Calculated properties

When BaMgPdAl (R3m) is calculated with r²SCAN, the mean Bader basin volume (Ba) is 33.8 Å³, the mean Bader basin volume (Mg) is 12.8 Å³, the mean Bader basin volume (Pd) is 41.8 Å³ and the mean Bader basin volume (Al) is 20.9 Å³.

We ran r²SCAN on ScPdGe (P-62m) and found that its vibrational free energy (50 K) is 30 meV/atom, its vibrational free energy (100 K) is 26 meV/atom, its vibrational free energy (200 K) is 7 meV/atom, its vibrational free energy (298 K) is -24 meV/atom, its vibrational free energy (600 K) is -159 meV/atom and its vibrational free energy (1000 K) is -399 meV/atom.